DFT results

With r2SCAN+rVV10, we obtain for LiCu3TiTe4 in No. 215 a total magnetic moment of 0.00 μB/formula unit.
With DFT (r2SCAN), we obtain for MgTiO2 in P-6m2 a total magnetic moment of 0.00 μB/formula unit.
Calculations on Y5Co2B6 in No. 166 with r2SCAN+rVV10 yield a total magnetic moment of 0.00 μB/formula unit.
With r2SCAN+rVV10, we obtain for BaHfSe3 in R-3c a total magnetic moment of 0.00 μB/formula unit.
With DFT-PBE, we obtain for YTi2Ge in No. 63 a total magnetic moment of 0.21 μB/formula unit.
Calculations on Rb2OsO4 in No. 139 with DFT (r2SCAN) (remark: the magnetic order is undecided) yield a total magnetic moment of 1.27 μB/formula unit.
With r2SCAN+rVV10, we obtain for Mg8Hg3MoSbTe11 in No. 1 (remark: the magnetic order is undecided) a total magnetic moment of 3.00 μB/formula unit.
Calculations on Nb3CoMo4 in No. 123 with optB86b-vdW (remark: another spin order may be lower) yield a total magnetic moment of 1.45 μB/formula unit.